intermetallic Cu₂NiAl in Fm-3m, No. 225 was studied in optB88-vdW, where its unit cell volume equals 193.5 Å³ and its number of formula units Z equals 4.